| Compound | Symmetry | Method | Result |
|---|---|---|---|
| B2Hf2InRu5 | P4/mbm | r2SCAN | ⟨q_Bader⟩(Hf) 1.75 e; ⟨q_Bader⟩(Ru) -0.64 e; ⟨q_Bader⟩(In) 0.35 e; ⟨q_Bader⟩(B) -0.32 e |
| cubic thulia | - | r2SCAN | ⟨q_Bader⟩(Tm) 2.17 e; ⟨q_Bader⟩(O) -1.45 e |